DFT results

compound  symmetry  theory  hole Frohlich coupling  hole polaron binding [meV]  mean longitudinal polar phonon [meV]
CeHf3O8  P1  DFT-r2SCAN  3.75  269  68